Cu2Te2S (C2/m) was studied in hybrid DFT (HSE06), where its unit-cell volume (Z = 4) equals 458.3 Å³ and its volume per atom equals 22.92 Å³.
BaMgTe$_2$ (P4/mmm) was studied in DFT (PBEsol), where its unit-cell volume (4 atoms) equals 141.9 Å³ and its volume per atom equals 35.47 Å³.
copper(II) niobate (C2) was studied in DFT (r2SCAN), where its unit-cell volume equals 598.3 Å³ and its number of formula units Z equals 6.
Within r²SCAN+rVV10, VNbMo$_4$ (P$\bar{3}$m1) is found to have a unit-cell volume (6 atoms) of 92.70 Å³.
Within DFT (r2SCAN), RbMo2O4 (C2/c) is found to have a unit-cell volume of 795.8 Å³ and a number of atoms in the cell of 56.
Within hybrid DFT (HSE06), indium oxide hydroxide (Pmn2$_1$) is found to have a unit-cell volume (Z = 2) of 80.24 Å³ and a volume per atom of 10.03 Å³.
Ta2NbN3 (P63/mmc) was studied in DFT (r2SCAN), where its unit-cell volume (12 atoms) equals 129.4 Å³.
Within DFT (r2SCAN), BaPd$_2$Se$_3$ (P2$_1$2$_1$2$_1$) is found to have a unit-cell volume of 644.9 Å³, a number of atoms in the cell of 24 and a volume per atom of 26.87 Å³.
Ag2Al2SeS3 (C2) was studied in hybrid DFT (HSE06), where its unit-cell volume equals 355.0 Å³ and its number of atoms in the cell equals 16.
Ba$_2$SrTi$_3$O$_9$ (Cmmm) was studied in DFT (r2SCAN), where its unit-cell volume (30 atoms) equals 375.4 Å³ and its volume per atom equals 12.51 Å³.
TaMoCN (P3m1) was studied in PET-OMat-S (machine-learned potential), where its unit-cell volume equals 43.29 Å³ and its number of atoms in the cell equals 4.
Within PET-MAD-S 1.6 (machine-learned potential), In$_2$Ga$_3$AsN$_4$ (P1) is found to have a unit-cell volume (Z = 1) of 148.4 Å³.
Within DFT-LDA, LuBi$_2$O$_4$Cl (P4/mmm) is found to have a unit-cell volume (Z = 1) of 123.5 Å³.
Within DFT (r2SCAN), Zr$_5$Sb$_3$As (P6$_3$/mcm) is found to have a unit-cell volume of 383.8 Å³ and a number of formula units Z of 2.
Within DFT (r2SCAN), Mn$_2$Co$_5$Si$_{12}$ (P4/mmm) is found to have a unit-cell volume of 235.6 Å³ and a number of atoms in the cell of 19.
Within rev-vdW-DF2, Cs$_2$AgZn$_2$ (R$\bar{3}$m) is found to have a unit-cell volume (hexagonal axes) of 617.1 Å³ and a number of formula units Z of 3.